We ran PBE+U on monoclinic NaMnF4 (space group P2_1/c, #14) and found that its total spin moment is 4.00 μB per formula unit.
When YSc2Be2P2 (space group R-3m) is calculated with r2SCAN, the net magnetic moment is 0.00 μB per formula unit.
When monoclinic Sr2EuUO6 (space group P2_1/c, #14) is calculated with r2SCAN, the net magnetic moment is 0.00 μB/formula unit.
When cubic Ba2GaSbO6 (space group Fm-3m, #225) is calculated with r2SCAN, the net magnetic moment is 0.00 μB per formula unit.